Computed values

With PET-OMat-S (machine-learned potential), we obtain for In2BAsSb2 (I-4m2, no. 119) a wavenumber of the lowest-lying optical phonon at the Brillouin zone centre (negative if imaginary) of 43.05 cm⁻¹. With DFT (PBEsol), we obtain for NaYN (P4/nmm) a mass density of 3.36 g cm⁻³ and a DOS at the Fermi level of 0.21 per eV per atom. With r2SCAN+U+rVV10, we obtain for LiFe2O3 (P2) a V/N of 9.5 Å³/atom. Calculations on Na5Cu3Au2O10 (C2/m) with r2SCAN+rVV10 yield a mass density of 5.95 g cm⁻³, a decomposition energy (negative if stable) of 14 meV atom⁻¹ and a cohesive energy per atom of 3.78 eV/atom. With r2SCAN meta-GGA, we obtain for LaAu2Al2 (P4/nmm) a mass density of 9.37 g cm⁻³, a cohesive energy per atom of 4.42 eV/atom and a DOS at the Fermi level of 0.54 per eV per atom. Calculations on CsHoS2 (P63/mmc, no. 194) with HSE06 hybrid DFT (remark: 4f levels left out) yield a computed band gap Eg of 2.99 eV. With HSE06 hybrid DFT, we obtain for Sr7Ag2Al12O24 (R3m, no. 160) a computed band gap Eg of 2.67 eV. With r2SCAN, of the electrons alone, we obtain for zinc-blende germanium carbide (F-43m, no. 216) an optical refractive index of 2.747 and a birefringence Δn of 0.000.